DFT results

Formula & Symmetry & Method & Heat of formation [eV/atom] & experiment \\
\hline
Ti2ThN4 & Pnma & r²SCAN & -1.7 & - \\
CuMg2TaO5 & P31m & r²SCAN & -2.6 & - \\
TiRb2NF3 & Imm2 & r²SCAN & -2.6 & - \\
AuHgRbSe2 & Pccm & r²SCAN+rVV10 & -0.5 & - \\
Na2BeO2 (sodium beryllate) & I4/mmm & SevenNet-l3i5 (machine-learned potential) & -1.8 & - \\
KFeBr4 & I-4 & r²SCAN+U & -1.1 & - \\
Pt2Mo-type VNi2 & Immm & DFT-LDA & -0.3 & - \\
AlNbO4 & P2/c & r²SCAN & -3.1 & - \\
BiMnNa & Cmcm & r²SCAN+rVV10 & -0.3 & - \\
ScDyCaSe4 & P2/m & r²SCAN+rVV10 & -2.1 & - \\
Cr5O4F8 & Cm & r²SCAN+U & -2.7 & - \\
MAX-phase AlTi2N & - & r²SCAN & -1.3 & - \\
AuRb3Ge4 & Pmmn & HSE & -0.3 & - \\
CoGeB2O6 & R-3 & PBE+U & -2.2 & - \\
rock-salt lead monotelluride & Fm-3m & r²SCAN+rVV10 & -0.5 & formation enthalpy = -70.3 kJ/mol, or -0.364 eV/atom \\
RbLuTa2O7 & I-4m2 & HSE & -3.0 & - \\
Na2Ca2(CO3)3 & Amm2 & PBE0 & -2.2 & - \\
Os9Ta3Si3B2 & P-62m & r²SCAN & -0.5 & - \\
ZnBe2Cl6 & Fdd2 & GGA-PBE & -1.4 & - \\
AlCoO3 & R-3 & r²SCAN & -2.3 & - \\
FeMnSr2O6 & Fm-3m & r²SCAN & -2.4 & - \\
Be2MgN2 & Fddd & GGA-PBE & -0.9 & - \\
Cu4Li7Si4 & P-4m2 & r²SCAN & -0.2 & - \\
VSbO4 & Cmcm & r²SCAN+U & -1.9 & - \\